Computed values

tetragonal WRuO5 (space group I4mm) by DFT (PBE) (remark: another spin order may be lower) → total magnetic moment 1.04 μB/formula unit
tetragonal Pt5Gd2Si2 (space group P4/mmm) by r2SCAN meta-GGA (remark: another spin order may be lower) → net moment per formula unit 14.20 μB
Sm3Y2Pd2Sb (space group Pna21) by r2SCAN meta-GGA (remark: 4f moments left out) → total spin moment 0.00 μB per formula unit
monoclinic GaMn2Si (space group C2/m) by r2SCAN meta-GGA (remark: the magnetic order is undecided) → total magnetic moment per formula unit 0.00 μ_B